Computed values

Task: estimate the DFT (r2SCAN) result for monoclinic F6K3Y.
Answer: Bader partial charge averaged over K sites 0.90 e, Bader partial charge averaged over Y sites 2.36 e and Bader partial charge averaged over F sites -0.84 e

Task: estimate the DFT (r2SCAN) result for Pd2Pt3V (P21/m).
Answer: relative change in magnetic moment per unit volumetric strain, (dM/M)/(dV/V) 3.18 and bulk modulus −V(∂P/∂V) 227 GPa

Task: estimate the r2SCAN+rVV10 result for Ca2MgTe3 (P-3m1).
Answer: elastic shear modulus 27 GPa and modulus of elasticity 68 GPa

Q: What does r2SCAN+U give for AsCCoNa3O7 (P21)?
A: The mean Na Bader volume is 8.5 Å³, the mean Co Bader volume is 9.9 Å³, the mean C Bader volume is 3.5 Å³, the mean As Bader volume is 7.7 Å³ and the mean O Bader volume is 15.8 Å³.

Q: What does DFT (r2SCAN) give for GaNV3 (Cmcm)?
A: The N 2p electron count per atom (filled states) is 4.1 and the E_F-referenced center of mass of the occupied N 2p partial DOS is -6.27 eV.

Task: estimate the r2SCAN+rVV10 shifted to the HSE06 gap result for C13H10BrN3O3 (P-1).
Answer: direct optical absorption onset E_onset at 1 μm⁻¹ 3.76 eV, calculated excess of the optical onset over the energy gap 0.13 eV, direct optical absorption onset E_onset at 10 μm⁻¹ 3.97 eV, 589 nm absorption coefficient due to k-conserving transitions 0.00 per μm and photovoltaic efficiency limit of a 0.5 μm film from direct optical transitions 0.4 %

Q: What does DFT (r2SCAN) give for SrAu2O2 (I41/amd)?
A: The effective mass of electrons in the (001) plane is 0.22 mₑ and the m_e* along c is 0.28 mₑ.

Q: What does HISS give for MnPtF6 (R-3) (+3% uniaxial strain along [11-20], other dimensions held)?
A: The largest on-site spin moment is 4.463 μ_B.

Task: estimate the PET-OMat-S (machine-learned potential) result for RuNi2Pt2Pd (P4/mmm) (-2% biaxial strain in the (001) plane).
Answer: cell volume per atom 13.5 Å3/atom

Task: estimate the DFT (r2SCAN) result for Cu3GaSn4Sr2 (P-4m2).
Answer: Ga quadrupolar coupling constant C_Q (absolute value) 16.9 MHz and max. NQR freq. (Ga) 8.43 MHz

Q: What does DFT (r2SCAN) give for CoRu3 (P-3m1)?
A: The formation energy per atom is 0.08 eV/atom.

Q: What does DFT (r2SCAN) give for As4Cu3Sr2Zn (P-4m2)?
A: The Sr-4d N(E_F) per eV per Sr atom is 0.068, the Cu-3d N(E_F) per eV per Cu atom is 0.085, the Zn-3d N(E_F) per eV per Zn atom is 0.003, the As-4s N(E_F) per eV per As atom is 0.021 and the As-4p N(E_F) per eV per As atom is 0.20.